At the r2SCAN level, MgRhCuGa (F$\bar{4}$3m) shows a Re ε$_{r}$ at 633 nm wavelength of -4.9 and an imaginary part of the relative permittivity at 633 nm of 6.9.

According to r2SCAN, FePd$_{2}$ (I4/mmm) has a Re ε$_{r}$ at 633 nm wavelength of -2.7 and an imaginary part of the relative permittivity at 633 nm of 22.

According to r2SCAN, Rh$_{5}$AgZn$_{6}$ (Immm) has a Re ε$_{r}$ at 633 nm wavelength of -1.9 and an imaginary part of the relative permittivity at 633 nm of 19.

At the r2SCAN level, LaOTeS$_{2}$ (P4/nmm) shows a Re ε$_{r}$ at 633 nm wavelength of -2.2 and an imaginary part of the relative permittivity at 633 nm of 2.4.

At the r²SCAN+rVV10 level, Sr3Ir2Sb3 (Cmcm) shows a Re ε$_{r}$ at 633 nm wavelength of 2.0 and an imaginary part of the relative permittivity at 633 nm of 10.

At the r²SCAN+rVV10 level, YbZn$_{2}$Sb$_{2}$ (P$\bar{3}$m1) shows a Re ε$_{r}$ at 633 nm wavelength of 17 and an imaginary part of the relative permittivity at 633 nm of 6.8.

At the r2SCAN level, DyMoC$_{2}$ (Pnma) shows a Re ε$_{r}$ at 633 nm wavelength of 3.9 and an imaginary part of the relative permittivity at 633 nm of 19.

At the r2SCAN level, Ba$_{2}$Al$_{2}$Ge$_{2}$P (C2/m) shows a Re ε$_{r}$ at 633 nm wavelength of 9.2 and an imaginary part of the relative permittivity at 633 nm of 10.